At the r²SCAN+rVV10 level, monoclinic SnSi4O9 (space group C2) shows a volume of the conventional unit cell (Z = 2) of 309.3 Å³ and a volume per atom of 11.05 Å³. At the r2SCAN meta-GGA level, NbPd15Se32 (space group P1) shows a unit-cell volume (Z = 1) of 1007 Å³. At the r²SCAN+rVV10 level, tetragonal GeS2 (space group I-42d) shows a unit-cell volume (12 atoms) of 279.7 Å³ and a volume per atom of 23.31 Å³. According to PET-OMAD-S (machine-learned potential), hexagonal ScAuGe (space group P6_3mc) has a volume of the conventional unit cell of 108.9 Å³ and a number of formula units Z of 2.